BaSbP (P21/m) / r2SCAN+rVV10 / unscreened free-carrier plasma energy ħω_p 3.45 eV / minimum Drude plasma frequency over polarization directions 0.68 eV / first (lowest) plasmon energy 11.98 eV / plasmonic FOM (−Re ε/Im ε) at 633 nm 0.33 / solar absorptance of an opaque sample 52 %
Hf5MoIr4 (P4/mmm) / r2SCAN / enthalpy of formation -0.83 eV/atom
CsHgCo2Br8 (R-3) / r2SCAN+U+rVV10 / Hg 5d PDOS at EF (states/eV/Hg atom) 0.24 / Co 3d PDOS at EF (states/eV/Co atom) 0.82 / Br 4p PDOS at EF (states/eV/Br atom) 1.09
Ba5Nb3.5Ta0.5O15 (P-3m1), random alloy / r2SCAN / ΔH_mix -0.2 meV atom⁻¹ / symmetric Margules parameter W -0.009 eV per shared site / density 6.45 g/cm3 / relative volume deviation from Vegard's law 0.0 %